Simulation summary

r2SCAN gives ScTi2Al5 [I4/mmm] a cell volume V (Z = 2) of 266.2 Å³.

r2SCAN predicts that Zr3Ti3Ge2Si [#189] has a volume of the conventional unit cell (Z = 1) of 161.5 Å³.

LDA predicts that Sn3PbCl4I4 [#1] has a cell volume V (12 atoms) of 384.5 Å³ and a volume per atom of 32.04 Å³.

PBEsol predicts that VSiC2 [#156] has a volume of the conventional unit cell (4 atoms) of 43.50 Å³.

rigid-ion Morse (force field) gives ordered Mg0.2Zn0.8O [#160] a unit cell volume (hexagonal axes, 30 atoms) of 352.3 Å³.

r2SCAN gives CeRuTl [P4/nmm] a cell volume of 140.8 Å³, a number of atoms in the cell of 6 and a volume per atom of 23.46 Å³.

r²SCAN+rVV10 gives La4CSb2 [I4/mmm] a volume of the unit cell of 428.8 Å³, a number of formula units Z of 2 and a volume per atom of 30.63 Å³.

PBEsol predicts that Ga7As4Sb3 [#160] has a unit cell volume (hexagonal axes, 42 atoms) of 1057 Å³.

r2SCAN predicts that InAl2P2As [#119] has a unit cell volume of 275.5 Å³ and a number of formula units Z of 2.

HSE06 gives TiVO3(PO4) [#85] a unit cell volume (40 atoms) of 543.6 Å³.

PBE0 gives dipotassium peroxide [#64] a cell volume V (16 atoms) of 304.2 Å³.

AM05 predicts that ZnGa4 [P4/nbm] has a conventional cell volume of 176.4 Å³ and a number of atoms in the cell of 10.